Calculated properties

At the DFT (r2SCAN) level, spinel ZnIn2O4 in Fd-3m (face: (1 1 1)) shows a (111) surface energy (lowest-energy termination) of 1.39 J/m^2.